Computed values

ScYSe<sub>3</sub> [Cmcm, #63] | HSE06, on the structure from r2SCAN+rVV10 | high-frequency dielectric constant (HSE06) 8.24
Hf<sub>7</sub>Ca<sub>2</sub>O<sub>16</sub> [R-3, #148] | HSE06, on the structure from r2SCAN | high-frequency dielectric constant (HSE06) 3.98